{"compound": "rhombohedral NaZn2ScO4 (sodium zinc scandium oxide)", "space_group": "R-3m, no. 166", "method": "DFT-HSE06", "magnetic moment [Bohr magnetons per atom]": 0.00}
{"compound": "Nb5Si3B", "space_group": "P63/mcm", "method": "DFT-r2SCAN", "unscreened plasma frequency ωp from the r²SCAN functional [eV]": 3.56, "r2SCAN square-wire resistivity ρ (w = 8 nm, T = 300 K) [μΩ cm]": 50.5, "ρph(77 K) from Ziman's formula with r2SCAN [μΩ cm]": 4.18, "temperature coefficient of resistivity (TCR) due to electron-phonon scattering at 300 K, calculated with r2SCAN [% per K]": 0.401, "Drude momentum relaxation time at T = 300 K calculated with r²SCAN [fs]": 9.8, "ratio of the largest to the smallest principal resistivity": 1.22}
{"compound": "2H-MoTe2", "space_group": "P63/mmc", "experimental value": "density = 7.7 g/cm³ (hexagonal, 298 K), cohesive energy = 4.05 eV per atom (heats of formation)", "method": "r2SCAN+rVV10", "density [g/cm^3]": 7.57, "formation energy with respect to competing phases [meV per atom]": -79, "cohesive energy per atom [eV atom⁻¹]": 3.98}
{"compound": "tetragonal NaAgI2 (sodium silver iodide)", "space_group": "P4/mmm, no. 123", "method": "DFT-HSE06", "calculated lowest direct bandgap [eV]": 3.01}
{"compound": "Sc(OH)2Br", "space_group": "C2/m", "method": "DFT-r2SCAN", "cell volume per atom [Å^3/atom]": 15.0}
{"compound": "cubic K3Li5S4 (potassium lithium sulfide)", "space_group": "P-43m, no. 215", "method": "DFT (LDA)", "heat of formation [eV atom⁻¹]": -1.14}
{"compound": "rhombohedral CsAu3 intermetallic", "space_group": "R-3m, no. 166", "system": "wavelength: 633, thickness: 10", "method": "PBEsol, for the best-conducting or the mean polarisation", "remark": "above a zero of ε1 at 4.23 eV that is too damped to count", "lowest plasmon energy for the electric field along the most conductive direction or averaged over directions [eV]": 17.15}
{"compound": "InGaAsP", "space_group": "P3m1", "system": "(11-20) surface, 4.1 Å film", "method": "PBE0@PBE", "surface ionisation energy [eV]": 6.34}
{"compound": "InAs with 47% GaAs, doped with 10^18.7 cm⁻³ Zn, grown at 900 °C with anion share 0.6 and 10^−1 bar of hydrogen, annealed at 400 °C", "method": "HSE (33% exact exchange) defect energies with PBEsol corrections in mass action", "log10 p (cm^-3)": 18.70}
{"compound": "Al4P3As", "space_group": "R3m", "method": "PET-MAD-S 1.6 (machine-learned potential)", "C44 [GPa]": 39.98, "Voigt-Reuss-Hill Poisson ratio ν_VRH": 0.253, "hardness (Vickers, empirical estimate) [GPa]": 6.853, "isotropic aggregate VP [km/s]": 7.110, "S-wave velocity of the polycrystalline material [km/s]": 4.090, "Debye temperature ΘD from the average sound velocity [K]": 489.4}
{"compound": "monoclinic ScLuAl2O6 (scandium lutetium aluminum oxide)", "space_group": "P2_1/c, no. 14", "system": "P = 12 GPa", "method": "rev-vdW-DF2", "calculated bandgap energy [eV]": 2.92}
{"compound": "beta-cobalt aluminide", "experimental value": "bulk modulus = 162 GPa (CsCl type)", "method": "DFT-PBEsol", "B0 [GPa]": 194}
{"compound": "antiperovskite Ti3AlC", "method": "DFT-r2SCAN", "density of states within about 0.2 eV of the Fermi energy [states/eV per atom]": 0.547}
{"compound": "hexagonal LiLa3Bi5 intermetallic", "space_group": "P6_3/mcm, no. 193", "method": "DFT (LDA)", "cell volume per atom [Å^3/atom]": 28.2}
{"compound": "orthorhombic lithium metasilicate", "space_group": "Cmc2_1, no. 36", "method": "an optimally tuned hybrid", "calculated bandgap energy [eV]": 9.32}
{"compound": "tetragonal HfMoSn4 intermetallic", "space_group": "P4/nbm, no. 125", "method": "DFT-r2SCAN", "density [g/cm^3]": 9.21, "formation energy with respect to competing phases [meV per atom]": 43, "cohesive energy per atom [eV atom⁻¹]": 4.26, "density of states at the Fermi level [per eV per atom]": 0.54}